{"formula": "monoclinic CsRbK2I4", "sg": "P2/m, monoclinic", "xc": "DFT (r2SCAN)", "I-site bond length averaged over the 6 nearest neighbours [Å]": 3.676}